First-principles data

According to r2SCAN meta-GGA, tetragonal CaCs$_2$SiO$_4$ in I-4 has a unit cell volume of 312.3 Å³ and a number of formula units Z of 2.

At the r2SCAN meta-GGA level, rhombohedral AlSc$_3$Te$_6$ in R-3 shows a volume of the unit cell (hexagonal axes, Z = 3) of 876.8 Å³.

According to AM05, Fe6PbSi in P4/mmm has a cell volume of 96.76 Å³ and a number of atoms in the cell of 8.

At the r2SCAN+rVV10 level, trigonal W$_2$KrTe$_4$ in P-3m1 shows a unit-cell volume of 195.4 Å³ and a number of atoms in the cell of 7.

According to r2SCAN meta-GGA, triclinic Ti$_3$Zr$_{12}$Pb$_{16}$AgO$_{48}$ in P1 has a conventional cell volume (80 atoms) of 1131 Å³.

At the PBE+D3(BJ) level, orthorhombic PTaF$_8$ in Cmmm shows a cell volume of 312.3 Å³ and a number of formula units Z of 2.

According to r2SCAN+D3(BJ), hexagonal V$_2$Se$_3$Te in P-6m2 has a volume of the conventional unit cell of 260.0 Å³ and a number of formula units Z of 2.

According to DFT (PBEsol), tetragonal Al$_2$InBN$_4$ in P-42m has a volume of the unit cell (8 atoms) of 81.67 Å³.